At the DFT (PBEsol) level, PbGeSn4S4TeSe (Cm) shows a hole mass (harmonic mean over directions) of 0.245 m_e. According to r²SCAN+D3(BJ)-ATM, C6Cl6 (P21/c) (-0.5% biaxial strain in the (100) plane) has a hole mass (harmonic mean over directions) of 3.138 m_e, an energy relative to the unstrained cell of 0.028 meV/atom and a mean in-plane stress, positive in tension of -0.079 GPa. According to MGGAC, AlB4N5 (R3m) has a hole mass (harmonic mean over directions) of 0.950 m_e. According to DFT-LDA, C7H8S (P21) (at 2 GPa) has a hole mass (harmonic mean over directions) of 6.492 m_e. At the DFT (r2SCAN) level, AgYSrSe3 (Cmcm) shows a hole mass (harmonic mean over directions) of 0.478 m_e. According to r²SCAN+D3(BJ), Ca2SCl2 (P-3m1) has a hole mass (harmonic mean over directions) of 1.026 m_e. According to DFT-LDA, Cs2RbI3 (P-3m1) has a hole mass (harmonic mean over directions) of 0.914 m_e. According to DFT (PBEsol), AuAgLa2O4 (P-1) (uniaxial [010] strain of -1%) (remark: doubtful) has a hole mass (harmonic mean over directions) of 0.758 m_e. According to BEEF-vdW, ScF3 (P63/mmc) (at the lattice parameters of YF3) has a hole mass (harmonic mean over directions) of 3.014 m_e. According to rVV10, Ir2I5Br (Cm) (remark: doubtful) has a hole mass (harmonic mean over directions) of 1.891 m_e. According to DFT (r2SCAN), LaCaAsS (R3m) has a hole mass (harmonic mean over directions) of 0.624 m_e. At the AM05 level, half-Heusler RuZrTe shows a hole mass (harmonic mean over directions) of 0.725 m_e.